[PET-OMAD-S (machine-learned potential)] Sr4Ir4Ga2SiGe (I4mm): E_form = -0.60 eV atom⁻¹